r²SCAN with HSE06 band edges predicts that interstitial O in NaCa2Si3O8(OH) (P-1) has an unpaired electron count at charge +2 of 0.00, an unpaired electron count at charge +1 of 1, an unpaired electron count at charge 0 of 0.00 and an unpaired electron count at charge -2 of 0.00.